Computed values

HSE12s predicts that NaPdTl2F6 in #139 has a mean density of states in a window of roughly ±0.4 eV centred on E_F of 0.274 states/eV per atom. r2SCAN predicts that Ba5Sr3Ca2Zn2 in #44 has a mean density of states in a window of roughly ±0.4 eV centred on E_F of 1.194 states/eV per atom. TASK predicts that GeAs2Te4 in #160 (ordered, space group R3m, 30% unlike pairs) has a mean density of states in a window of roughly ±0.4 eV centred on E_F of 0.104 states/eV per atom. SOGGA predicts that HfPt4Se10 in #164 has a mean density of states in a window of roughly ±0.4 eV centred on E_F of 0.233 states/eV per atom. vdW-DF2 predicts that Ti2FeIr2PdZnGa in #24 (-2.4% strain applied along the [100] axis) has a mean density of states in a window of roughly ±0.4 eV centred on E_F of 0.373 states/eV per atom, a spin polarization near the Fermi level of 3.96 % and a maximum atom-resolved spin moment of 0.476 μ_B. PBEsol gives Y2CuSe in #166 a mean density of states in a window of roughly ±0.4 eV centred on E_F of 0.728 states/eV per atom. PBEsol gives a Cd_In center in LaPd3In2 in #194 (doped with 6.25% cadmium) a mean density of states in a window of roughly ±0.4 eV centred on E_F of 0.521 states/eV per atom. r2SCAN gives Ba4Ga6Al8SiGe in I-42m (remark: doubtful) a mean density of states in a window of roughly ±0.4 eV centred on E_F of 0.201 states/eV per atom. vdW-DF-C09 predicts that a Cu_In center in InTe in #225 (1 out of 16) has a mean density of states in a window of roughly ±0.4 eV centred on E_F of 0.409 states/eV per atom. mTASK gives Sn3Se4 in Pbam a mean density of states in a window of roughly ±0.4 eV centred on E_F of 0.064 states/eV per atom. r2SCAN gives an Ir_Co center (8-fold site) in MnCo3Ga4 in #123 (1 out of 12) (remark: doubtful: the cells may be in different spin or electronic states, so their differences needn't come from the stated change) a mean density of states in a window of roughly ±0.4 eV centred on E_F of 0.454 states/eV per atom, a spin polarization near the Fermi level of -8.24 % and a net spin magnetic moment per cell of 16.27 μ_B. SOGGA gives Pt2Au19Cu14 in #148 (far configuration) a mean density of states in a window of roughly ±0.4 eV centred on E_F of 0.322 states/eV per atom.